Calculations on a film of Hf<sub>2</sub>Cu on c-BN (001) with r2SCAN meta-GGA yield an interface energy of 2.39 J/m².
With r2SCAN meta-GGA, we obtain for Na<sub>6</sub>HgCl<sub>8</sub> [Fm-3m] a calculated least direct gap of 3.17 eV and a calculated band gap with spin-orbit coupling of 3.14 eV.